Calculated properties

According to r2SCAN, the (110) surface of cubic perovskite BaMoO3 in Pm-3m (outermost layer a half-occupied layer of O, subsurface BaMoO) has a site-projected magnetic moment of the outermost Mo atoms of 0.65 μB.
According to r²SCAN shifted to the HSE06 gap + SOC, CsRbPtH2 in R3m has an ordinary refractive index at 589 nm of 2.09 and a refractive index along the c axis at 589 nm of 1.91.
At the r2SCAN level, Mn2FeGe3 in Cmmm shows a maximum local magnetic moment of 2.45 μB, a magnetisation μ0M of 0.81 T, a magnitude of the spin polarisation P at the Fermi energy of 6 % and a ferromagnetic stabilization energy relative to the lowest competing magnetic order of 8 meV per magnetic atom.
According to r2SCAN, MgCo6As2P2 in Amm2 has a mean Bader charge on magnesium atoms of 1.67 e, a mean Bader charge on cobalt atoms of 0.10 e, a mean Bader charge on arsenic atoms of -0.48 e and a mean Bader charge on phosphorus atoms of -0.66 e.